DFT results

compound, symmetry, functional, result
chalcostibite copper antimony disulfide, -, r2SCAN+rVV10, electron effective mass parallel to the layers 0.52 mₑ; density of states effective mass for electrons 2.1 mₑ; effective density of states for electrons at T = 300 K 7.8e+19 cm^-3; energy offset of the second conduction band from the first 0.00 eV; hole effective mass 2.3 mₑ; effective hole mass in the layer plane 2.0 mₑ
SnMn₂S₆, C2/m, r2SCAN+rVV10, electron effective mass parallel to the layers 1.3 mₑ; density of states effective mass for electrons 4.3 mₑ; effective density of states for electrons at T = 300 K 2.2e+20 cm^-3; spacing of the two lowest conduction bands in the spin channel of the CBM 0.06 eV; hole effective mass 1.2 mₑ; effective hole mass in the layer plane 2.7 mₑ
gibbsite aluminium hydroxide, -, r2SCAN+rVV10, electron effective mass parallel to the layers 0.47 mₑ; density of states effective mass for electrons 0.47 mₑ; effective density of states for electrons at T = 300 K 8.1e+18 cm^-3; energy offset of the second conduction band from the first 1.39 eV; hole effective mass 15 mₑ; effective hole mass in the layer plane 10 mₑ
C₁₆H₁₀CdN₆S₂, P1̄, r2SCAN+rVV10, electron effective mass parallel to the layers 7.2 mₑ; density of states effective mass for electrons 8.1 mₑ; effective density of states for electrons at T = 300 K 5.8e+20 cm^-3; energy offset of the second conduction band from the first 0.62 eV; hole effective mass 13 mₑ; effective hole mass in the layer plane 11 mₑ
SnTeS₄, P2/m, r2SCAN+rVV10, electron effective mass parallel to the layers 0.40 mₑ; density of states effective mass for electrons 0.73 mₑ; effective density of states for electrons at T = 300 K 1.6e+19 cm^-3; energy offset of the second conduction band from the first 0.98 eV; hole effective mass 0.68 mₑ; effective hole mass in the layer plane 0.52 mₑ
MnGeCl₄, C2/m, r2SCAN+U+rVV10, electron effective mass parallel to the layers 0.51 mₑ; density of states effective mass for electrons 1.7 mₑ; effective density of states for electrons at T = 300 K 5.4e+19 cm^-3; spacing of the two lowest conduction bands in the spin channel of the CBM 0.28 eV; hole effective mass 2.0 mₑ; effective hole mass in the layer plane 1.6 mₑ
ScPSe₄, C2/m, r2SCAN+rVV10, electron effective mass parallel to the layers 0.51 mₑ; density of states effective mass for electrons 0.96 mₑ; effective density of states for electrons at T = 300 K 2.4e+19 cm^-3; energy offset of the second conduction band from the first 0.13 eV; hole effective mass 1.6 mₑ; effective hole mass in the layer plane 1.3 mₑ
InIBr₂, P1̄, r2SCAN+rVV10, electron effective mass parallel to the layers 1.0 mₑ; density of states effective mass for electrons 0.94 mₑ; effective density of states for electrons at T = 300 K 2.3e+19 cm^-3; energy offset of the second conduction band from the first 0.57 eV; hole effective mass 1.6 mₑ; effective hole mass in the layer plane 2.3 mₑ
CdAgCl₆, P1̄, r2SCAN+rVV10, electron effective mass parallel to the layers 34 mₑ; density of states effective mass for electrons 15 mₑ; effective density of states for electrons at T = 300 K 1.4e+21 cm^-3; spacing of the two lowest conduction bands in the spin channel of the CBM 2.04 eV; hole effective mass 7.8 mₑ; effective hole mass in the layer plane 13 mₑ
C₂H₃BF₄LiN, P2₁/c, r2SCAN+rVV10, electron effective mass parallel to the layers 10 mₑ; density of states effective mass for electrons 10 mₑ; effective density of states for electrons at T = 300 K 8.3e+20 cm^-3; energy offset of the second conduction band from the first 0.00 eV; hole effective mass 17 mₑ; effective hole mass in the layer plane 18 mₑ
BeAsBr, Cmcm, r2SCAN+rVV10, electron effective mass parallel to the layers 0.20 mₑ; density of states effective mass for electrons 0.41 mₑ; effective density of states for electrons at T = 300 K 6.7e+18 cm^-3; energy offset of the second conduction band from the first 0.21 eV; hole effective mass 0.65 mₑ; effective hole mass in the layer plane 0.49 mₑ
C7H3CdNO4, P21/c, r2SCAN+rVV10, electron effective mass parallel to the layers 9.8 mₑ; density of states effective mass for electrons 10 mₑ; effective density of states for electrons at T = 300 K 8.1e+20 cm^-3; energy offset of the second conduction band from the first 0.00 eV; hole effective mass 5.8 mₑ; effective hole mass in the layer plane 5.3 mₑ
scandium thiophosphate, P1̄, r2SCAN+rVV10, electron effective mass parallel to the layers 0.93 mₑ; density of states effective mass for electrons 2.2 mₑ; effective density of states for electrons at T = 300 K 8e+19 cm^-3; energy offset of the second conduction band from the first 0.52 eV; hole effective mass 1.5 mₑ; effective hole mass in the layer plane 1.6 mₑ
orthorhombic SiP2, Pbam, r2SCAN+rVV10, electron effective mass parallel to the layers 0.26 mₑ; density of states effective mass for electrons 1.1 mₑ; effective density of states for electrons at T = 300 K 3e+19 cm^-3; energy offset of the second conduction band from the first 0.00 eV; hole effective mass 0.98 mₑ; effective hole mass in the layer plane 0.92 mₑ
PaSBr₃, C2/m, r2SCAN+rVV10, electron effective mass parallel to the layers 17 mₑ; density of states effective mass for electrons 28 mₑ; effective density of states for electrons at T = 300 K 3.7e+21 cm^-3; energy offset of the second conduction band from the first 0.00 eV; hole effective mass 2.2 mₑ; effective hole mass in the layer plane 1.6 mₑ
ScCl₅, P2/m, r2SCAN+rVV10, electron effective mass parallel to the layers 0.90 mₑ; density of states effective mass for electrons 2.3 mₑ; effective density of states for electrons at T = 300 K 8.6e+19 cm^-3; energy offset of the second conduction band from the first 0.36 eV; hole effective mass 14 mₑ; effective hole mass in the layer plane 12 mₑ